DFT results

At the DFT (r2SCAN) level, N4 V1 Zr4 (I4/m) shows a ΔE<sub>hull</sub> of 100 meV/atom, a cohesive energy (E<sub>coh</sub>) of 6.81 eV per atom, a total density of states (TDOS) at E<sub>F</sub> of 0.18 per eV per atom, a γ<sub>band</sub> of 3.78 mJ/(mol K²) and a ρ of 6.84 g cm⁻³. According to r2SCAN+U, CoCrRuO6 (P42nm) has a ΔE<sub>hull</sub> of 53 meV/atom, a total density of states (TDOS) at E<sub>F</sub> of 0.16 per eV per atom, a γ<sub>band</sub> of 3.33 mJ/(mol K²) and a ρ of 5.96 g cm⁻³. According to DFT (r2SCAN), Ca5 In1 Si2 (I4/mcm) has a ΔE<sub>hull</sub> of 0.0 meV/atom, a cohesive energy (E<sub>coh</sub>) of 3.33 eV per atom, a total density of states (TDOS) at E<sub>F</sub> of 0.37 per eV per atom, a γ<sub>band</sub> of 7.04 mJ/(mol K²) and a ρ of 2.66 g cm⁻³. At the DFT (r2SCAN) level, ZnAl2Se4 (I-4) shows a vib. entropy (50 K) of 26.6 J/(mol K), a vib. entropy (100 K) of 79.1 J/(mol K), a vib. entropy (200 K) of 164.5 J/(mol K), a vib. entropy (298 K) of 225.4 J/(mol K), a vib. entropy (600 K) of 340.9 J/(mol K) and a vib. entropy (1000 K) of 429.1 J/(mol K).